| compound | space group | theory | mean distance from Mo to its 8 nearest neighbours [Å] |
|---|---|---|---|
| TaMoNb₄W₁₀ | #38 | r²SCAN | 2.771 |